crystal & space group & method & remark & enthalpy of formation [eV per atom] \\
\hline
LaInGe & Cmcm & r²SCAN & - & -0.71 \\
NdRuGe & P4/nmm, #129 & r²SCAN & - & -0.72 \\
Hf4Ni3Co & Pmmm, #47 & PBEsol & - & -0.43 \\
In2GaAs3 & I4/mmm, #139 & TM & doubtful: it includes the strain energy of another functional's geometry & -0.05 \\
TiMnSi2 & Immm & r²SCAN & - & -0.57 \\
Ca4BiSe2Cl & I4/mmm, #139 & HSE06 & - & -1.84 \\
LuFe3CoAs12 & R-3, #148 & r²SCAN & - & -0.29 \\
MnNiSi & P63/mmc, #194 & r²SCAN & - & -0.46 \\